Zn<sub>3</sub>Al<sub>13</sub> (space group Amm2) by r2SCAN -> computed E<sub>g</sub> 0.00 eV
Cu2PtRuO5 (space group Pm) by r2SCAN -> computed E<sub>g</sub> 0.00 eV
YPd<sub>4</sub>Ag (space group F-43m) by r2SCAN -> computed E<sub>g</sub> 0.00 eV
Pt8B2P (space group C2/m) by r2SCAN -> computed E<sub>g</sub> 0.00 eV
Tl2AcScTe4 (space group P2/m) by HSE06 -> computed E<sub>g</sub> 0.80 eV
MgC2 (space group P42/mnm), (100) surface, 7.8 Å film by HSE06 -> computed E<sub>g</sub> 3.65 eV
MnCr<sub>3</sub>O<sub>8</sub> (space group Cmc2<sub>1</sub>) by HSE06 -> computed E<sub>g</sub> 2.03 eV
YTlSSe (space group P-6m2), -3.6% axial strain in the [0001] direction by HSE06 -> computed E<sub>g</sub> 1.72 eV